Calculated properties

Ba6Bi2SbP [P21/c] | r2SCAN+rVV10 | electrons per atom (filled shells, Ba 5p) 6.0 | band centre from the valence band top (filled shells, Ba 5p) -13.29 eV | electrons per atom (filled shells, Bi 6s) 1.9 | band centre from the valence band top (filled shells, Bi 6s) -9.19 eV | electrons per atom (filled shells, Bi 6p) 4.9 | band centre from the valence band top (filled shells, Bi 6p) -0.64 eV
Fe₃NiRh₆ [P2₁/m] | r2SCAN | electrons per atom (filled shells, Fe 3d) 6.4 | band centre from the Fermi level (filled shells, Fe 3d) -3.56 eV | electrons per atom (filled shells, Ni 3d) 8.7 | band centre from the Fermi level (filled shells, Ni 3d) -2.08 eV | electrons per atom (filled shells, Rh 4d) 8.3 | band centre from the Fermi level (filled shells, Rh 4d) -2.91 eV
CuMgF₆ [R3̄] | r2SCAN | electrons per atom (filled shells, Cu 3d) 8.5 | band centre from the valence band top (filled shells, Cu 3d) -4.10 eV | electrons per atom (filled shells, F 2p) 5.6 | band centre from the valence band top (filled shells, F 2p) -1.97 eV
Ba₃YTi₂O₉ [P3̄m1] | r2SCAN | electrons per atom (filled shells, O 2p) 5.0 | band centre from the Fermi level (filled shells, O 2p) -1.81 eV
Ti₈CO₄ [P4̄m2] | r2SCAN | electrons per atom (filled shells, Ti 3d) 2.8 | band centre from the Fermi level (filled shells, Ti 3d) -2.24 eV | electrons per atom (filled shells, C 2p) 3.4 | band centre from the Fermi level (filled shells, C 2p) -4.02 eV | electrons per atom (filled shells, O 2p) 4.9 | band centre from the Fermi level (filled shells, O 2p) -7.63 eV
K₂HgSnTe₂Se₂ [Fmm2] | r2SCAN+rVV10 | electrons per atom (filled shells, K 3p) 6.0 | band centre from the valence band top (filled shells, K 3p) -13.65 eV | electrons per atom (filled shells, Hg 5d) 10 | band centre from the valence band top (filled shells, Hg 5d) -6.27 eV | electrons per atom (filled shells, Sn 5s) 1.3 | band centre from the valence band top (filled shells, Sn 5s) -7.58 eV
Ba2BiO4 [P1] | r2SCAN | electrons per atom (filled shells, O 2p) 5.1 | band centre from the valence band top (filled shells, O 2p) -2.99 eV
MnZrTaO₆ [P4₂nm] | r2SCAN+U | electrons per atom (filled shells, O 2p) 4.9 | band centre from the valence band top (filled shells, O 2p) -3.41 eV
Ni₂₁Sb₂P₆ [Fm3̄m] | r2SCAN | electrons per atom (filled shells, Ni 3d) 8.9 | band centre from the Fermi level (filled shells, Ni 3d) -2.27 eV | electrons per atom (filled shells, Sb 5s) 1.7 | band centre from the Fermi level (filled shells, Sb 5s) -10.67 eV | electrons per atom (filled shells, Sb 5p) 3.5 | band centre from the Fermi level (filled shells, Sb 5p) -4.97 eV
LaMgGeF [P4/nmm] | r2SCAN | electrons per atom (filled shells, La 5d) 1.6 | band centre from the valence band top (filled shells, La 5d) -3.70 eV | electrons per atom (filled shells, La 4f) 0.2 | band centre from the valence band top (filled shells, La 4f) -2.60 eV | electrons per atom (filled shells, Ge 4s) 1.5 | band centre from the valence band top (filled shells, Ge 4s) -8.28 eV
Sc5Au4Al [P4/mmm] | r2SCAN | electrons per atom (filled shells, Sc 3d) 1.9 | band centre from the Fermi level (filled shells, Sc 3d) -2.33 eV | electrons per atom (filled shells, Au 5d) 9.6 | band centre from the Fermi level (filled shells, Au 5d) -5.22 eV | electrons per atom (filled shells, Al 3p) 2.6 | band centre from the Fermi level (filled shells, Al 3p) -2.58 eV
Mg₂Pd₄Al₃ [C2/m] | r2SCAN | electrons per atom (filled shells, Pd 4d) 9.5 | band centre from the Fermi level (filled shells, Pd 4d) -3.82 eV | electrons per atom (filled shells, Al 3p) 2.5 | band centre from the Fermi level (filled shells, Al 3p) -3.55 eV
C26H30N12O8 [P-1] | r2SCAN+rVV10 | electrons per atom (filled shells, C 2p) 2.5 | band centre from the valence band top (filled shells, C 2p) -5.24 eV | electrons per atom (filled shells, H 1s) 0.6 | band centre from the valence band top (filled shells, H 1s) -5.99 eV | electrons per atom (filled shells, O 2p) 4.7 | band centre from the valence band top (filled shells, O 2p) -3.20 eV
ordered Ba₀.₅Ca₀.₅Al₂O₄ [P3̄1m] | r2SCAN | electrons per atom (filled shells, Ba 5p) 5.9 | band centre from the valence band top (filled shells, Ba 5p) -10.34 eV | electrons per atom (filled shells, Al 3p) 0.7 | band centre from the valence band top (filled shells, Al 3p) -3.06 eV | electrons per atom (filled shells, O 2p) 5.3 | band centre from the valence band top (filled shells, O 2p) -1.95 eV
lithium hexafluorovanadate(III) (Li₃VF₆) [Pna2₁] | r2SCAN+U | electrons per atom (filled shells, V 3d) 2.9 | band centre from the valence band top (filled shells, V 3d) -2.37 eV | electrons per atom (filled shells, F 2p) 5.7 | band centre from the valence band top (filled shells, F 2p) -4.72 eV
SrRu₂Ga₅ [Immm] | r2SCAN | electrons per atom (filled shells, Ru 4d) 7.6 | band centre from the Fermi level (filled shells, Ru 4d) -2.18 eV | electrons per atom (filled shells, Ga 4s) 1.1 | band centre from the Fermi level (filled shells, Ga 4s) -6.40 eV | electrons per atom (filled shells, Ga 4p) 2.0 | band centre from the Fermi level (filled shells, Ga 4p) -3.27 eV